Calculated properties

When wurtz-stannite Ag2CdSnS4 is calculated with HSE06+SOC, the undoped conductivity over relaxation time (a, 900 K) is 0.00096 ×10¹⁸ per Ω m s, the undoped conductivity over relaxation time (b, 900 K) is 0.00075 ×10¹⁸ per Ω m s and the undoped conductivity over relaxation time (c, 900 K) is 0.00085 ×10¹⁸ per Ω m s.

When ZnIn3AsSe4 (space group P1) is calculated with r²SCAN+SOC, the undoped conductivity over relaxation time (best conducting, 600 K) is 4e-05 ×10¹⁸ per Ω m s, the undoped conductivity over relaxation time (best conducting, 900 K) is 0.0036 ×10¹⁸ per Ω m s, the undoped conductivity over relaxation time (second, 600 K) is 3.5e-05 ×10¹⁸ per Ω m s, the undoped conductivity over relaxation time (second, 900 K) is 0.0032 ×10¹⁸ per Ω m s, the undoped conductivity over relaxation time (third, 600 K) is 3.4e-05 ×10¹⁸ per Ω m s and the undoped conductivity over relaxation time (third, 900 K) is 0.0031 ×10¹⁸ per Ω m s.

We ran HSE06+SOC on La4N2S3 (space group Pnnm) and found that its undoped conductivity over relaxation time (a, 900 K) is 5.7e-05 ×10¹⁸ per Ω m s, its undoped conductivity over relaxation time (b, 900 K) is 1.7e-05 ×10¹⁸ per Ω m s and its undoped conductivity over relaxation time (c, 900 K) is 4.4e-05 ×10¹⁸ per Ω m s.

We ran r²SCAN+SOC on WMoSe4 (space group P-6m2) (remark: The undoped crystal's own electrons and holes change the coefficient by 10 μV/K or more up to 10¹⁸ per cm³ at 900 K, and the second set's often at heavier doping and lower temperature too. Those values hang on the gap, and on giving electrons and holes the same relaxation time. r2SCAN usually makes a gap too narrow. HSE06 gives these bands a gap of 1.30 eV) and found that its undoped conductivity over relaxation time (a, 600 K) is 0.00076 ×10¹⁸ per Ω m s, its undoped conductivity over relaxation time (a, 900 K) is 0.036 ×10¹⁸ per Ω m s, its undoped conductivity over relaxation time (c, 600 K) is 0.00045 ×10¹⁸ per Ω m s and its undoped conductivity over relaxation time (c, 900 K) is 0.018 ×10¹⁸ per Ω m s.

We ran r²SCAN+SOC on GaAlP2 (space group I-42d) and found that its undoped conductivity over relaxation time (a, 900 K) is 0.00010 ×10¹⁸ per Ω m s and its undoped conductivity over relaxation time (c, 900 K) is 0.00010 ×10¹⁸ per Ω m s.

When NaAuSe2 (space group P21/c) is calculated with r²SCAN+SOC (remark: The undoped crystal's own electrons and holes change the coefficient by 10 μV/K or more up to 10¹⁹ per cm³ at 900 K, and the second set's often at heavier doping and lower temperature too. Those values hang on the gap, and on giving electrons and holes the same relaxation time. r2SCAN usually makes a gap too narrow. HSE06 gives these bands a gap of 1.56 eV), the undoped conductivity over relaxation time (best conducting, 600 K) is 0.00040 ×10¹⁸ per Ω m s, the undoped conductivity over relaxation time (best conducting, 900 K) is 0.023 ×10¹⁸ per Ω m s, the undoped conductivity over relaxation time (second, 600 K) is 0.00035 ×10¹⁸ per Ω m s, the undoped conductivity over relaxation time (second, 900 K) is 0.021 ×10¹⁸ per Ω m s, the undoped conductivity over relaxation time (third, 600 K) is 0.00015 ×10¹⁸ per Ω m s and the undoped conductivity over relaxation time (third, 900 K) is 0.0086 ×10¹⁸ per Ω m s.

We ran r²SCAN+SOC on Cu2HgGeTeS3 (space group Cm) (remark: The undoped crystal's own electrons and holes change the coefficient by 10 μV/K or more up to 10¹⁸ per cm³ at 300 K, up to 10¹⁹ at 600 K and up to 10²⁰ at 900 K, and the second set's often at heavier doping and lower temperature too. Those values, of which some even have their sign reversed, hang on the gap, and on giving electrons and holes the same relaxation time. r2SCAN usually makes a gap too narrow. HSE06 gives these bands a gap of 0.80 eV) and found that its undoped conductivity over relaxation time (best conducting, 300 K) is 0.045 ×10¹⁸ per Ω m s, its undoped conductivity over relaxation time (best conducting, 600 K) is 0.72 ×10¹⁸ per Ω m s, its undoped conductivity over relaxation time (best conducting, 900 K) is 2.7 ×10¹⁸ per Ω m s, its undoped conductivity over relaxation time (second, 300 K) is 0.039 ×10¹⁸ per Ω m s, its undoped conductivity over relaxation time (second, 600 K) is 0.65 ×10¹⁸ per Ω m s and its undoped conductivity over relaxation time (second, 900 K) is 2.1 ×10¹⁸ per Ω m s.

When Ge2SiS6 (space group Ibam) is calculated with r²SCAN+SOC, the undoped conductivity over relaxation time (900 K) is 4.1e-05 ×10¹⁸ per Ω m s.

When CaGe3S4 (space group Cmcm) is calculated with r²SCAN+SOC (remark: The undoped crystal's own electrons and holes change the coefficient by 10 μV/K or more up to 10¹⁸ per cm³ at 900 K, and the second set's often at heavier doping and lower temperature too. Those values hang on the gap, and on giving electrons and holes the same relaxation time. r2SCAN usually makes a gap too narrow. HSE06 gives these bands a gap of 1.10 eV), the undoped conductivity over relaxation time (a, 600 K) is 0.00065 ×10¹⁸ per Ω m s, the undoped conductivity over relaxation time (a, 900 K) is 0.021 ×10¹⁸ per Ω m s, the undoped conductivity over relaxation time (b, 600 K) is 0.0013 ×10¹⁸ per Ω m s, the undoped conductivity over relaxation time (b, 900 K) is 0.035 ×10¹⁸ per Ω m s, the undoped conductivity over relaxation time (c, 600 K) is 0.0042 ×10¹⁸ per Ω m s and the undoped conductivity over relaxation time (c, 900 K) is 0.094 ×10¹⁸ per Ω m s.

When YRh3Si2 (space group P6/mmm) is calculated with HSE06+SOC, the undoped conductivity over relaxation time (a, 300 K) is 180 ×10¹⁸ per Ω m s, the undoped conductivity over relaxation time (a, 600 K) is 180 ×10¹⁸ per Ω m s, the undoped conductivity over relaxation time (a, 900 K) is 190 ×10¹⁸ per Ω m s, the undoped conductivity over relaxation time (c, 300 K) is 1500 ×10¹⁸ per Ω m s, the undoped conductivity over relaxation time (c, 600 K) is 1500 ×10¹⁸ per Ω m s and the undoped conductivity over relaxation time (c, 900 K) is 1500 ×10¹⁸ per Ω m s.

We ran HSE06+SOC on Sb2TeSe2 (space group R-3m) and found that its undoped conductivity over relaxation time (a, 300 K) is 7.8e-05 ×10¹⁸ per Ω m s, its undoped conductivity over relaxation time (a, 900 K) is 0.50 ×10¹⁸ per Ω m s and its undoped conductivity over relaxation time (c, 900 K) is 0.20 ×10¹⁸ per Ω m s.

We ran r²SCAN+SOC on K2U2O7 (space group P21/c) and found that its undoped conductivity over relaxation time (best conducting, 900 K) is 0.00074 ×10¹⁸ per Ω m s, its undoped conductivity over relaxation time (second, 900 K) is 0.00065 ×10¹⁸ per Ω m s and its undoped conductivity over relaxation time (third, 900 K) is 0.00024 ×10¹⁸ per Ω m s.